r2SCAN predicts that LaOS in Cmce, no. 64 has a square root of the per-axis mean-square displacement (MSD) of La at 298 K of 0.073 angstrom, a square root of the per-axis mean-square displacement (MSD) of O at 298 K of 0.086 angstrom and a square root of the per-axis mean-square displacement (MSD) of S at 298 K of 0.099 angstrom.
r2SCAN gives cesium orthoarsenate in Pnma, no. 62 a square root of the per-axis mean-square displacement (MSD) of Cs at 298 K of 0.150 angstrom, a square root of the per-axis mean-square displacement (MSD) of As at 298 K of 0.111 angstrom and a square root of the per-axis mean-square displacement (MSD) of O at 298 K of 0.169 angstrom.
r2SCAN predicts that W$_{2}$ZnLa$_{2}$Ba$_{2}$O$_{12}$ in R$\bar{3}$, no. 148 has a square root of the per-axis mean-square displacement (MSD) of Ba at 298 K of 0.090 angstrom, a square root of the per-axis mean-square displacement (MSD) of La at 298 K of 0.078 angstrom, a square root of the per-axis mean-square displacement (MSD) of Zn at 298 K of 0.078 angstrom, a square root of the per-axis mean-square displacement (MSD) of W at 298 K of 0.062 angstrom and a square root of the per-axis mean-square displacement (MSD) of O at 298 K of 0.095 angstrom.
r2SCAN predicts that Ru$_{2}$Gd$_{5}$O$_{12}$ in C2/m, no. 12 has a square root of the per-axis mean-square displacement (MSD) of Gd at 298 K of 0.065 angstrom, a square root of the per-axis mean-square displacement (MSD) of Ru at 298 K of 0.057 angstrom and a square root of the per-axis mean-square displacement (MSD) of O at 298 K of 0.077 angstrom.
r2SCAN gives MgB7 in Imma a square root of the per-axis mean-square displacement (MSD) of Mg at 298 K of 0.110 angstrom and a square root of the per-axis mean-square displacement (MSD) of B at 298 K of 0.057 angstrom.
r2SCAN+U gives CrGa$_{2}$NiO$_{6}$ in C2/c, no. 15 a square root of the per-axis mean-square displacement (MSD) of Ni at 298 K of 0.065 angstrom, a square root of the per-axis mean-square displacement (MSD) of Ga at 298 K of 0.065 angstrom, a square root of the per-axis mean-square displacement (MSD) of Cr at 298 K of 0.059 angstrom and a square root of the per-axis mean-square displacement (MSD) of O at 298 K of 0.075 angstrom.
r2SCAN predicts that Al$_{14}$Mg$_{3}$O$_{24}$ in Cm, no. 8 has a square root of the per-axis mean-square displacement (MSD) of Mg at 298 K of 0.064 angstrom, a square root of the per-axis mean-square displacement (MSD) of Al at 298 K of 0.058 angstrom and a square root of the per-axis mean-square displacement (MSD) of O at 298 K of 0.063 angstrom.
r2SCAN predicts that Ba3NbF10 in Cmcm has a square root of the per-axis mean-square displacement (MSD) of Ba at 298 K of 0.096 angstrom, a square root of the per-axis mean-square displacement (MSD) of Nb at 298 K of 0.077 angstrom and a square root of the per-axis mean-square displacement (MSD) of F at 298 K of 0.117 angstrom.